Computed values

r2SCAN+rVV10, harmonic run on Ge1 S2 in P6₃mc, element: Ge finished: r2SCAN ratio of the top to the bottom of the first phonon gap (1 if gapless) = 1, r2SCAN zero-point vibrational energy = 43.0 meV per atom, vib. entropy (298 K, r2SCAN) = 78.9 J/(mol K), average vibrational frequency of Ge (r2SCAN) = 178 cm⁻¹, mean force constant of Ge (r2SCAN) = 169 N/m, one-dimensional root-mean-square displacement of germanium at 0 K from r2SCAN = 0.0424 angstrom [experiment: Ge1 S2 (phase not stated): standard entropy = 87 J/(mol K) (298 K)]
PBEsol+DMFT run on Co1 Fe3 Si4 in R3, (0001) plane strained biaxially by +1.2% finished: electronic specific heat coefficient = 40.736 mJ/(mol K²)
r2SCAN+rVV10 run on amorphous Zr33Si31Ti19Hf17 oxide (remark: a learned potential made the glass) finished: vibrational entropy (300 K) = 2.06 k_B per atom, vibrational zero-point energy = 80.8 meV per atom
r2SCAN+rVV10 run on ordered BaPdSb₀.₅As₀.₅ in P6̄m2 finished: hull distance = 14 meV per atom, energy of cohesion = 4.23 eV atom⁻¹, total density of states (TDOS) at EF = 0.68 per eV per atom, bare linear specific-heat coefficient γb = 4.77 mJ/(mol K²), density ρ = 6.80 g cm⁻³, SOC-corrected formation energy = -1.028 eV atom⁻¹
PBEsol+DMFT run on Ni2Sn3 in P63/mmc, (0001) surface, 6.2 Å film finished: electronic specific heat coefficient = 6.840 mJ/(mol K²)
PBEsol+DMFT run on Co1 Ir3 Ru3 in R3m finished: electronic specific heat coefficient = 25.928 mJ/(mol K²)
r2SCAN run on In2 La1 Pt1 Rh1 in P4/nmm finished: hull distance = 77 meV per atom, energy of cohesion = 4.76 eV atom⁻¹, total density of states (TDOS) at EF = 0.55 per eV per atom, bare linear specific-heat coefficient γb = 6.50 mJ/(mol K²), density ρ = 9.86 g cm⁻³, SOC-corrected formation energy = -0.781 eV atom⁻¹
r2SCAN run on Mo5 Nb7 in Cmmm finished: hull distance = 39 meV per atom, energy of cohesion = 6.18 eV atom⁻¹, total density of states (TDOS) at EF = 0.70 per eV per atom, bare linear specific-heat coefficient γb = 19.8 mJ/(mol K²), density ρ = 9.26 g cm⁻³
r2SCAN run on Eu1 Hg5 in Cmmm finished: hull distance = 7 meV per atom, energy of cohesion = 1.07 eV atom⁻¹, total density of states (TDOS) at EF = 0.49 per eV per atom, bare linear specific-heat coefficient γb = 6.84 mJ/(mol K²), density ρ = 12.35 g cm⁻³, SOC-corrected formation energy = -0.334 eV atom⁻¹
PET-MAD, harmonic, at constant volume, on a structure that the potential relaxed and DFT didn't run on Li6 Si1 Ti1 in P4/nmm finished: harmonic vibrational heat capacity at T = 298 K using a machine-learning force field (MLFF) = 175.2 J/(mol K)
r2SCAN run on Ga2SbP in I-42d finished: heat capacity Cv at 50 K = 27.2 J/(mol K), heat capacity Cv at 100 K = 56.4 J/(mol K), heat capacity Cv at 200 K = 82.8 J/(mol K), heat capacity Cv at 298 K = 91.2 J/(mol K), heat capacity Cv at 600 K = 97.6 J/(mol K), heat capacity Cv at 1000 K = 98.8 J/(mol K)
r2SCAN run on B2 Ca1 S6 Sn1 in R3̄ finished: heat capacity Cv at 50 K = 54 J/(mol K), heat capacity Cv at 100 K = 114 J/(mol K), heat capacity Cv at 200 K = 174 J/(mol K), heat capacity Cv at 298 K = 202 J/(mol K), heat capacity Cv at 600 K = 233 J/(mol K), heat capacity Cv at 1000 K = 243 J/(mol K)
a learned potential, harmonic, at constant volume, on a structure that the potential relaxed and DFT didn't run on I2 Lu2 Si1 in R3̄m finished: harmonic vibrational heat capacity at T = 298 K using a machine-learning force field (MLFF) = 119.0 J/(mol K)
r2SCAN run on La1 Pd4 Si4 Sr1 in P4/mmm finished: hull distance = 3 meV per atom, energy of cohesion = 4.94 eV atom⁻¹, total density of states (TDOS) at EF = 0.53 per eV per atom, bare linear specific-heat coefficient γb = 12.5 mJ/(mol K²), density ρ = 6.90 g cm⁻³
PBEsol+DMFT run on Co4 Ga3 Zn1 in R3̄m, (112̄0) facet, thickness t = 4.0 Å finished: electronic specific heat coefficient = 93.52 mJ/(mol K²)
r2SCAN run on Ba1 O7 Si2 Zr1 in P2₁/c finished: heat capacity Cv at 50 K = 32 J/(mol K), heat capacity Cv at 100 K = 79 J/(mol K), heat capacity Cv at 200 K = 147 J/(mol K), heat capacity Cv at 298 K = 188 J/(mol K), heat capacity Cv at 600 K = 243 J/(mol K), heat capacity Cv at 1000 K = 262 J/(mol K)
PBEsol+DMFT run on Ba2 Cu3 O5 in Immm, (010) facet, thickness t = 3.9 Å finished: electronic specific heat coefficient = 18.69 mJ/(mol K²)
r2SCAN run on Bi2 Hf3 Zn1 Zr3 in P6̄2m finished: hull distance = 0.0 meV per atom, energy of cohesion = 5.06 eV atom⁻¹, total density of states (TDOS) at EF = 0.45 per eV per atom, bare linear specific-heat coefficient γb = 9.63 mJ/(mol K²), density ρ = 10.71 g cm⁻³, SOC-corrected formation energy = -0.351 eV atom⁻¹
r2SCAN run on S1 Sc2 Se2 in C2/m finished: S_vib at 50 K = 12.5 J/(mol K), S_vib at 100 K = 47.0 J/(mol K), S_vib at 200 K = 110.5 J/(mol K), S_vib at 298 K = 155.0 J/(mol K), S_vib at 600 K = 239.0 J/(mol K), S_vib at 1000 K = 301.5 J/(mol K)
r2SCAN run on In1 Nb2 S4 in Imm2 finished: hull distance = 19 meV per atom, energy of cohesion = 5.01 eV atom⁻¹, total density of states (TDOS) at EF = 0.36 per eV per atom, bare linear specific-heat coefficient γb = 5.95 mJ/(mol K²), density ρ = 4.58 g cm⁻³
r2SCAN+U run on O8 Sr1 Ti4 in P1̄ finished: heat capacity Cv at 50 K = 31 J/(mol K), heat capacity Cv at 100 K = 87 J/(mol K), heat capacity Cv at 200 K = 188 J/(mol K), heat capacity Cv at 298 K = 244 J/(mol K), heat capacity Cv at 600 K = 300 J/(mol K), heat capacity Cv at 1000 K = 315 J/(mol K)
r2SCAN run on In3 La1 Ni1 in Pnma finished: hull distance = 10 meV per atom, energy of cohesion = 3.66 eV atom⁻¹, total density of states (TDOS) at EF = 0.45 per eV per atom, bare linear specific-heat coefficient γb = 5.30 mJ/(mol K²), density ρ = 7.84 g cm⁻³
r2SCAN+rVV10 run on Br7 Nb3 S1 in P3m1 finished: heat capacity Cv at 50 K = 85 J/(mol K), heat capacity Cv at 100 K = 173 J/(mol K), heat capacity Cv at 200 K = 238 J/(mol K), heat capacity Cv at 298 K = 256 J/(mol K), heat capacity Cv at 600 K = 270 J/(mol K), heat capacity Cv at 1000 K = 273 J/(mol K)
r2SCAN+rVV10 run on InAlS2 in C2/m finished: S_vib at 50 K = 18.4 J/(mol K), S_vib at 100 K = 46.0 J/(mol K), S_vib at 200 K = 90.8 J/(mol K), S_vib at 298 K = 124.0 J/(mol K), S_vib at 600 K = 188.8 J/(mol K), S_vib at 1000 K = 238.4 J/(mol K)